Al2CuTi3 (P2/m)
functional: DFT-LDA
cell volume V: 175.3 Å³
number of atoms in the cell: 12
volume per atom: 14.61 Å³

FH2KNa2 (Amm2)
functional: DFT (r2SCAN)
cell volume V: 383.6 Å³
number of atoms in the cell: 24

Ga26N27Zn (F-43m)
functional: DFT (r2SCAN)
cell volume V: 2460 Å³
number of atoms in the cell: 216

CdHgTe4Zn2 (P-42m)
functional: DFT (PBEsol)
cell volume V: 247.7 Å³
number of formula units Z: 1

CeAg2In (Fm-3m)
functional: DFT (PBEsol)
cell volume V (16 atoms): 342.5 Å³
volume per atom: 21.41 Å³

Pd3Ag (Pmm2)
functional: DFT (r2SCAN)
cell volume V: 62.00 Å³
number of atoms in the cell: 4
volume per atom: 15.50 Å³

C5Cr4Ta (R-3m)
functional: DFT (PBEsol)
cell volume V (hexagonal axes): 262.5 Å³
number of atoms in the cell: 30

In2Sr3 (I4/mmm)
functional: r²SCAN+rVV10
cell volume V (10 atoms): 371.3 Å³